CaPtGe2 (space group #71), electrons in the conduction band by HSE06 with spin–orbit coupling => S at carrier concentration 1e+18 cm⁻³ and T = 900 K -9 μV K⁻¹, S at carrier concentration 1e+19 cm⁻³ and T = 900 K -9 μV K⁻¹, S at carrier concentration 1e+20 cm⁻³ and T = 900 K -9 μV K⁻¹, S at carrier concentration 1e+21 cm⁻³ and T = 900 K -5 μV K⁻¹
Zr8HfTiGa2 (space group I4/mmm) by r²SCAN => theoretical E_g 0.0 eV
KPrSe2(10-14) (space group #166) by r2SCAN+rVV10 (remark: 4f levels left out) => VBM depth below vacuum 4.9 eV
Rb2Mo(O2)4 (space group #14) by r2SCAN shifted to the HSE06 gap => RI at 589 nm (5° from the c axis) 1.81, refractive index for 589 nm light polarised parallel to the b-axis 1.81, refractive index nearly perpendicular to (100) at a wavelength of 589 nm 1.83
YHg (space group #221) by r²SCAN => elastic shear modulus 30.9 GPa, tensile modulus 81.3 GPa, Poisson's coefficient ν 0.32, density 9.45 g/cm^3, inverse volume compressibility 73.4 GPa, Ranganathan–Ostoja-Starzewski anisotropy index 0.57
Ta3Ru2 (space group #123) by r²SCAN => ε_1 at 633 nm 2.4, imaginary part of the dielectric function at 633 nm 20
cubic perovskite SrNiO3 by r2SCAN+DMFT at 600 K => magnetic-ion share of the DMFT DOS at the gap edge where that share is smaller (0 if gapless or if a wide band sets the gap) 0.00 %
ThNi2B2C(112) (space group #139), top layer B, then ThNi2C by r²SCAN => specific surface energy 1.5 J/m²
La2Pd4AgZn3 (space group #115) by r²SCAN (remark: metallic, and in good metals electrons carry most of the heat) => ratio of bulk to shear moduli (K/G) 4.87, longitudinal acoustic velocity 3.84 km s⁻¹, transverse acoustic velocity 1.54 km s⁻¹, mean sound velocity v_m 1.75 km s⁻¹, θ_Debye 193 K, amorphous limit of the lattice thermal conductivity 0.53 W m-1 K-1
Nd2(XeF2)5(AsF6)6 (space group C2/m) by r2SCAN+rVV10 => energy offset between the first and second valence bands 0.01 eV
SrCaCrNbO6(11-1) (space group #7) by r²SCAN => specific surface energy 1.4 J/m²
TeS2 (space group #5), two-dimensional structure, 1 layer by r2SCAN+D3(BJ) => VBM depth below vacuum 5.9 eV